DFT results

Ge-II by MS2 -> unit-cell volume (4 atoms) 72.61 Å³, volume per atom 18.15 Å³
hexagonal NaSr2AsCl2 (P-6m2, hexagonal) by r2SCAN -> cell volume 178.3 Å³, number of formula units Z 1